First-principles data

With HSE06 + SOC, we obtain for electron carriers in SrLaAsTe (R3m) a maximum power factor divided by relaxation time at 300 K of 11 ×10¹⁰ W/(m K² s), a maximum power factor divided by relaxation time at 600 K of 30 ×10¹⁰ W/(m K² s) and a maximum power factor divided by relaxation time at 900 K of 52 ×10¹⁰ W/(m K² s).

Calculations on BaP5 (P21/m) with r²SCAN+rVV10 yield a L* of 61, a colour parameter a* of -2, a CIE b* of -3 and a CIELAB chroma C* of 4.

With r²SCAN+rVV10, we obtain for ordered Cs0.5Rb0.5CdSb (P-3m1) an elastic modulus c11 of 70.3 GPa, an elastic modulus c12 of 25.3 GPa, an elastic modulus c13 of 9.3 GPa, an elastic modulus c33 of 27.1 GPa, an elastic modulus c44 of 12.4 GPa and an elastic modulus c14 of 1.0 GPa.

Calculations on InVO4 (Pnc2) (at 600 K) with r²SCAN yield a lattice thermal conductivity κL of 3.0 W m⁻¹ K⁻¹, an isotopically pure κph of 3.0 W m⁻¹ K⁻¹, a κL at 100 nm grain size of 2.5 W m⁻¹ K⁻¹, a thermal diffusivity α (lattice only) of 0.89 mm²/s, a volumetric heat capacity at constant volume of 3.33 MJ/(m³ K) and an anharmonic phonon line width in % of frequency (heat-capacity-weighted average) of 4.6.

With r²SCAN+rVV10, we obtain for KCeUS4 (Imma) a ΔHf of -1.9 eV/atom.

Calculations on glassy GeSbTeSe (atomic ratio Ge:Sb:Te:Se = 21:10:9:60) with r²SCAN+rVV10 (remark: a learned potential made the glass) yield a ρ of 4.57 g/cm^3.

Calculations on Sr2CaF6 (P-3m1) with r²SCAN+rVV10 yield a volume of 15 Å3/atom.

Calculations on V3SiS6 (P63/mcm) with r²SCAN yield an electron density-of-states effective mass of 2.3 m_e, a conduction band effective density of states Nc at 300 K of 8.8e+19 cm^-3, an energy of the next same-spin conduction band above the lowest conduction band of 0.32 eV, a mh* of 2.4 m_e, a hole DOS mass mdh of 7.5 m_e and a 300 K effective density of valence-band states NV of 5.1e+20 cm^-3.

With GGA-PBEsol, we obtain for Mg3HgZn2S6 (P1) (Cm configuration, 33% heteroatomic pairs) a unit cell dimension a of 3.950 Å, a lattice constant b of 7.604 Å, a lattice constant c of 9.352 Å, a mass density of 3.782 g/cm^3 and a mean nearest-neighbor separation of 2.380 Å.

With r²SCAN+rVV10, we obtain for Na3Cr2SbTe6 (C2/m) a calculated bandgap energy of 0.3 eV.

Calculations on KGaSb4 (Pnma) with r²SCAN+rVV10 shifted to the HSE06 gap yield a refractive index along the a axis at 589 nm of 4.24, a refractive index along the b axis at 589 nm of 4.95 and a real part of the refractive index for E ∥ c at 589 nm of 4.14.

Calculations on ordered Mo0.5W0.5Co2Ni (Cmmm) (biaxial ε∥ = +1.2%, (010) plane) with MACE-MPA-0 (machine-learned potential) yield a strain-induced change in total energy of 4.394 meV/atom and an average in-plane normal stress (+ tensile, − compressive) of 4.760 GPa.

Calculations on Si2CGe (Cmm2) (uniaxial strain ∥ [001]: +2%) with r²SCAN yield a near-Fermi-level density of states (DOS, window half-width ≈ 0.4 eV) of 0.045 states/eV per atom, a strain-induced change in total energy of 3.370 meV/atom and a longitudinal stress in uniaxial tension (+) or compression (−) of 3.674 GPa.

With r²SCAN+rVV10, we obtain for the 237Np Mössbauer resonance in Rb2NpTaS6 (R-3m) a Np IS vs. NpAl2 of -22 mm/s.

With HSE06 + SOC, we obtain for electrons in NbO2 (P21/c) a maximum power factor divided by relaxation time at 300 K of 18 ×10¹⁰ W/(m K² s), a maximum power factor divided by relaxation time at 600 K of 28 ×10¹⁰ W/(m K² s) and a maximum power factor divided by relaxation time at 900 K of 35 ×10¹⁰ W/(m K² s).

Calculations on ScPd3Sn (Cmcm) with r²SCAN yield a volume of 17 Å3/atom.

Calculations on ordered Mg0.5Cd0.5SnP2 (I-4) with r²SCAN+rVV10 yield a κ_lat along the a axis at 300 K from the phonon Boltzmann equation in r2SCAN of 14.45 W m⁻¹ K⁻¹, a κph(300 K) parallel to b from the Peierls–Boltzmann equation at the r²SCAN level of 14.45 W m⁻¹ K⁻¹, a κL,c(300 K) from DFT (r2SCAN) + phonon BTE of 14.53 W m⁻¹ K⁻¹, a thermal-conductivity-weighted median phonon mean free path at 300 K from r2SCAN BTE calculations of 309.0 nm, a directionally averaged lattice thermal conductivity κl at 300 K for a monoisotopic composition (Peierls–Boltzmann equation, r2SCAN) of 15.23 W m⁻¹ K⁻¹ and a four-phonon contribution to the total scattering rate of heat-carrying phonons at 300 K (BTE, r2SCAN) of 15.1 %.

Calculations on C11H16Cl2N2OPd (C2) with r²SCAN+rVV10 yield a principal EFG component Vzz at the O site of -18.9 ×10²¹ V/m², an asymmetry parameter of the electric field gradient at O of 0.88, an abs(CQ) for O of 11.7 MHz and a highest NQR transition frequency for O of 3.16 MHz.

With r²SCAN, we obtain for Ca2Fe2TaN5 (C2/m) a volume of 12 Å3/atom.

Calculations on L12 FeNi3 (Pm-3m) with r²SCAN yield an imaginary part of the dielectric constant due to interband transitions at 3 eV of 16 and an imaginary part of the dielectric constant due to interband transitions at 5 eV of 4.6.

With anisotropic Eliashberg theory in r²SCAN, we obtain for AlZr3N2 (P63/mmc) a r2SCAN superconducting critical temperature from the anisotropic Eliashberg equations of 1.4 K.

Calculations on Ag2MgSiS4 (I-42m) with r²SCAN+rVV10 yield a lowest zone-centre optical mode frequency of 48 1/cm, a highest Γ-point phonon frequency including LO–TO splitting of 549 1/cm and a largest eigenvalue of the static dielectric tensor of 7.63.

Calculations on ordered Sn0.25Si0.75 (P3m1) (uniaxial strain ∥ [0001]: -2%) with MS2 yield a volume of 23 Å3/atom.

With r²SCAN, we obtain for the (103) facet of CaHo2Zn3 (P4/mmm) an E_surf of 1.1 J m⁻².

Calculations on InGa3BSb5 (R3m) with MGGAC yield a near-Fermi-level density of states (DOS, window half-width ≈ 0.2 eV) of 0.028 states/eV per atom.

With r²SCAN+rVV10 shifted to the HSE06 gap, we obtain for Ba3ThSe7 (Imm2) a refractive index in the long-wavelength limit of 2.44, an ion-clamped dielectric constant of 5.96, a refractive index at 589 nm of 2.68, a zero-frequency electronic birefringence Δn(0) of 0.110, a birefringence at 589 nm of 0.080 and a photon energy hν at the 1 per micron onset of direct absorption of 2.15 eV.

With r²SCAN+rVV10, we obtain for ScPSe2S2 (P-1) a specific isochoric heat capacity cv at T = 298 K of 0.443 J g⁻¹ K⁻¹.

With r²SCAN, we obtain for Ca2Pd2Bi (Immm) a Pd 4d electron count per atom (filled states) of 9.6, a DOS-weighted average of E − EF over occupied Pd 4d states of -2.83 eV, a Bi 6s electron count per atom (filled states) of 1.8, a DOS-weighted average of E − EF over occupied Bi 6s states of -11.29 eV, a Bi 6p electron count per atom (filled states) of 4.2 and a DOS-weighted average of E − EF over occupied Bi 6p states of -2.82 eV.

With HSE, we obtain for C6H10Cl6N4Sn (P21/c) a calculated Eg^dir of 3.89 eV, a bandgap calculated with spin–orbit coupling (SOC) of 3.89 eV and a calculated smallest direct gap including spin–orbit coupling (SOC) of 3.89 eV.

With HSE, we obtain for monoclinic AlNbO4 (C2/m) a calculated Eg^dir of 5.37 eV and a bandgap calculated with spin–orbit coupling (SOC) of 5.12 eV.

Calculations on CaZn3Ga2 (C2/m) with r²SCAN yield a L* of 81, a colour parameter a* of 1, a CIE b* of -1 and a CIELAB chroma C* of 1.

Calculations on TbMgSn (I4/mmm) with r²SCAN yield a mean atoms-in-molecules (AIM) charge on Tb of 1.39 e, a mean atoms-in-molecules (AIM) charge on Mg of 1.11 e and a mean atoms-in-molecules (AIM) charge on Sn of -2.50 e.